Within r2SCAN+U, La2FeSnO6 (R-3) is found to have a density of states effective mass for electrons of 0.70 m₀, a CB effective density of states at 300 K of 1.5e+19 cm⁻³, a separation between the lowest conduction band and the next one of the same spin of 0.11 eV, a valence-band hole effective mass of 13 m₀, a mdh* of 8.5 m₀ and a 300 K effective density of valence-band states NV of 6.2e+20 cm⁻³. LiBO4H4 (Pbca) was studied in r²SCAN, where its density of states effective mass for electrons equals 0.57 m₀, its CB effective density of states at 300 K equals 1.1e+19 cm⁻³, its E_CB2 − E_CB1 equals 1.30 eV, its valence-band hole effective mass equals 12 m₀, its mdh* equals 11 m₀ and its 300 K effective density of valence-band states NV equals 8.9e+20 cm⁻³. Within r²SCAN, EuBO3 (P-1) is found to have a density of states effective mass for electrons of 9.7 m₀, a CB effective density of states at 300 K of 7.6e+20 cm⁻³, a separation between the lowest conduction band and the next one of the same spin of 0.01 eV, a separation between Ec↑ and Ec↓ of 4.00 eV, a valence-band hole effective mass of 3.4 m₀ and a mdh* of 3.1 m₀. U2CeRb3Se6 (C2/m) was studied in r2SCAN+rVV10, where its density of states effective mass for electrons equals 0.77 m₀, its CB effective density of states at 300 K equals 1.7e+19 cm⁻³, its separation between the lowest conduction band and the next one of the same spin equals 0.18 eV, its separation between Ec↑ and Ec↓ equals 0.36 eV, its valence-band hole effective mass equals 3.6 m₀ and its mdh* equals 6.0 m₀. C2H6N4O4PRb (Fdd2) was studied in r2SCAN+rVV10, where its density of states effective mass for electrons equals 19 m₀, its CB effective density of states at 300 K equals 2.1e+21 cm⁻³, its E_CB2 − E_CB1 equals 0.00 eV, its valence-band hole effective mass equals 19 m₀, its mdh* equals 15 m₀ and its 300 K effective density of valence-band states NV equals 1.5e+21 cm⁻³. H5O2BF4 (P21/c) was studied in r2SCAN+rVV10, where its density of states effective mass for electrons equals 0.60 m₀, its CB effective density of states at 300 K equals 1.2e+19 cm⁻³, its E_CB2 − E_CB1 equals 1.43 eV, its valence-band hole effective mass equals 16 m₀, its mdh* equals 11 m₀ and its 300 K effective density of valence-band states NV equals 8.9e+20 cm⁻³. Within r²SCAN, Sr2ZrO4 (Pbam) is found to have a density of states effective mass for electrons of 0.82 m₀, a CB effective density of states at 300 K of 1.9e+19 cm⁻³, an E_CB2 − E_CB1 of 0.22 eV, a valence-band hole effective mass of 2.9 m₀, a mdh* of 3.5 m₀ and a 300 K effective density of valence-band states NV of 1.6e+20 cm⁻³. Al2Ga2Fe2Ba3O12 (P21) was studied in r2SCAN+U, where its density of states effective mass for electrons equals 27 m₀, its CB effective density of states at 300 K equals 3.5e+21 cm⁻³, its separation between the lowest conduction band and the next one of the same spin equals 0.00 eV, its valence-band hole effective mass equals 14 m₀, its mdh* equals 11 m₀ and its 300 K effective density of valence-band states NV equals 9.1e+20 cm⁻³. OsAlCa2O6 (P21/c) was studied in r²SCAN, where its density of states effective mass for electrons equals 2.7 m₀, its CB effective density of states at 300 K equals 1.1e+20 cm⁻³, its separation between the lowest conduction band and the next one of the same spin equals 0.26 eV, its valence-band hole effective mass equals 2.1 m₀, its mdh* equals 2.2 m₀ and its 300 K effective density of valence-band states NV equals 8.1e+19 cm⁻³. Within r²SCAN, Ba2BiInO6 (Pn-3) is found to have a density of states effective mass for electrons of 0.27 m₀, a CB effective density of states at 300 K of 3.5e+18 cm⁻³, an E_CB2 − E_CB1 of 3.07 eV, a valence-band hole effective mass of 2.2 m₀, a mdh* of 4.9 m₀ and a 300 K effective density of valence-band states NV of 2.7e+20 cm⁻³. Mn3HgCl8 (R-3m) was studied in r2SCAN+U+rVV10, where its density of states effective mass for electrons equals 0.53 m₀, its CB effective density of states at 300 K equals 9.7e+18 cm⁻³, its separation between the lowest conduction band and the next one of the same spin equals 0.43 eV, its valence-band hole effective mass equals 3.6 m₀, its mdh* equals 6.4 m₀ and its 300 K effective density of valence-band states NV equals 4.1e+20 cm⁻³. Within r2SCAN+rVV10, InTl2RbBr6 (R-3) is found to have a density of states effective mass for electrons of 5.0 m₀, a CB effective density of states at 300 K of 2.8e+20 cm⁻³, an E_CB2 − E_CB1 of 0.96 eV, a valence-band hole effective mass of 1.9 m₀, a mdh* of 2.2 m₀ and a 300 K effective density of valence-band states NV of 8e+19 cm⁻³. Within r²SCAN, ReWScRa4O12 (R3m) is found to have a density of states effective mass for electrons of 7.8 m₀, a CB effective density of states at 300 K of 5.5e+20 cm⁻³, an E_CB2 − E_CB1 of 0.24 eV, a valence-band hole effective mass of 5.3 m₀, a mdh* of 15 m₀ and a 300 K effective density of valence-band states NV of 1.5e+21 cm⁻³. Within r2SCAN+U, MnK4O4 (P-1) is found to have a density of states effective mass for electrons of 2.5 m₀, a CB effective density of states at 300 K of 9.8e+19 cm⁻³, a separation between the lowest conduction band and the next one of the same spin of 0.09 eV, a separation between Ec↑ and Ec↓ of 0.96 eV, a valence-band hole effective mass of 9.7 m₀ and a mdh* of 8.6 m₀. Fe5O4F8 (Cmmm) was studied in r2SCAN+U, where its density of states effective mass for electrons equals 2.6 m₀, its CB effective density of states at 300 K equals 1e+20 cm⁻³, its separation between the lowest conduction band and the next one of the same spin equals 1.71 eV, its separation between Ec↑ and Ec↓ equals 1.30 eV, its valence-band hole effective mass equals 1.6 m₀ and its mdh* equals 3.4 m₀. BiY2Rb3Se6 (C2/m) was studied in r2SCAN+rVV10, where its density of states effective mass for electrons equals 1.4 m₀, its CB effective density of states at 300 K equals 4.2e+19 cm⁻³, its E_CB2 − E_CB1 equals 0.24 eV, its valence-band hole effective mass equals 1.4 m₀, its mdh* equals 5.7 m₀ and its 300 K effective density of valence-band states NV equals 3.4e+20 cm⁻³.